DFT-PBEsol run on tetragonal NiNd2Sb4 (P-4m2, No. 115) finished: f-electron excitation energy to the unoccupied bands in the Hubbard-I approximation = 5.1 eV
DFT-r2SCAN run on tetragonal BiCu2LaO2Se2 (P4mm, No. 99) finished: calculated minimum direct energy gap = 0.476 eV
DFT-HSE06 run on tetragonal CuAg2SbS4 (I-4, No. 82), elements: metals finished: lowest antisite pair formation energy = 0.15 eV
DFT-r2SCAN run on orthorhombic CuPt2Zr (Pmmn, No. 59) finished: bulk modulus K = 202 GPa
DFT-r2SCAN run on orthorhombic SrCsBr3 (Pnma, No. 62) finished: rigidity modulus = 7 GPa, E = 19 GPa
r²SCAN+U run on tetragonal Cu2YTlF8 (I422, No. 97) finished: net magnetic moment μ = 0.00 μB per atom
DFT-HSE06 run on TaSi2 (P3212), Mo substituting for Si, 1 in 18 (remark: doubtful: it includes the strain energy of another functional's geometry) finished: ΔE_sub = 2.45 eV
DFT-r2SCAN run on rhombohedral BaAl2O7B2 (10-14) surface (R32, No. 155), AlO-terminated, with O beneath finished: ESS − EV (filled surface states) = 0.51 eV, unoccupied surface-state depth (Ec − Ess) = 0.42 eV, direction-averaged surface stress (tensile positive) = 0.1 N/m
r²SCAN+rVV10 run on P-31m Ta2N(11-2-1)/I-42d AgAlTe2(110) finished: minimum interfacial distance = 2.66 Å, interfacial dipole shift = 0.13 eV
DFT-HSE06 run on tetragonal CaTlRbF4 (I4mm, No. 107) finished: calculated band gap Eg = 5.48 eV
DFT-r2SCAN run on monoclinic TmTb2Li3Se6 (C2/m, No. 12) finished: energy offset between the first and second valence bands = 0.01 eV
DFT-r2SCAN run on rhombohedral Au12Ag6Pt (R-3, No. 148) finished: average Pt Bader charge = -0.29 e, average Ag Bader charge = 0.22 e, average Au Bader charge = -0.09 e
DFT-r2SCAN run on Nb3NiC (Cmcm) finished: unscreened Drude plasma frequency ħω_p = 3.28 eV, lowest principal unscreened plasma frequency = 2.55 eV, ħω of the lowest plasmon = 19.90 eV, plasmonic quality factor −ε1/ε2 at 633 nm = 0.12, opaque-surface solar absorptance α_sol = 41 %, visible light transmittance of a 10 nm film = 23 %
DFT-r2SCAN run on orthorhombic ZnNiSi (Pnma, No. 62) finished: zz component of the Ni electric-field-gradient tensor in its principal axis system = 1.22 ×10²¹ V/m², Ni quadrupolar asymmetry parameter ηQ = 0.33, unsigned quadrupole coupling constant (QCC) of Ni = 4.77 MHz, highest pure quadrupole resonance frequency of nickel = 2.43 MHz, zz component of the Zn electric-field-gradient tensor in its principal axis system = 2.90 ×10²¹ V/m², Zn quadrupolar asymmetry parameter ηQ = 0.39
DD-RSH-CAM run on Y5ScN6 (C2/m), interstitial Y (remark: further charges may be stable) finished: (3+/2+) defect level above the top of the valence band = 1.07 eV, (3+/2+) defect level below the bottom of the conduction band = 0.00 eV, (2+/1+) defect level above the top of the valence band = 1.07 eV, (2+/1+) defect level below the bottom of the conduction band = 0.00 eV, (1+/0) defect level above the top of the valence band = 1.07 eV, (1+/0) defect level below the bottom of the conduction band = 0.00 eV
r²SCAN+rVV10 shifted to the HSE06 gap run on Bi3SbSe3 (P21/m) finished: RI (long-wavelength limit) = 6.08, high-frequency dielectric constant = 37.0, RI at 589 nm = 2.67, Δn(λ → ∞) = 0.986, birefringence Δn at 589 nm = 1.006, direct optical absorption onset E_onset at 1 μm⁻¹ = 0.87 eV